At the PET-MAD, harmonic, on a structure that the potential relaxed and DFT didn't level, intermetallic TiTaBi2 (space group C2/m, monoclinic) shows a ratio of the lowest phonon gap's upper edge to its lower (1 if there is no gap) by a learned potential of 1, a zero-point energy by a learned potential of 21.5 meV per atom and a vibrational entropy at 298 K by a learned potential of 171.2 J/(mol K).